Crystal  Space group  Method  Remark  Result
MgMnIn4Se8  R3m  PET-OMat-S (machine-learned potential)  not the ground state  unit-cell volume (hexagonal axes, 42 atoms) 1119 Å³
Hf2Mn3Co  P4332  DFT (r2SCAN)  -  cell volume 371.0 Å³; number of atoms in the cell 24